{"compound": "MoCrIr6", "space_group": "P-6m2", "method": "r2SCAN + spin-orbit coupling", "Cr orbital magnetic moment (spin quantization axis along c) [μ_B]": 0.086, "orbital magnetic moment of chromium with spins along the a axis [μ_B]": 0.118}
{"compound": "CoPd3", "space_group": "R-3m", "method": "r2SCAN + spin-orbit coupling", "Co orbital magnetic moment (spin quantization axis along c) [μ_B]": 0.108}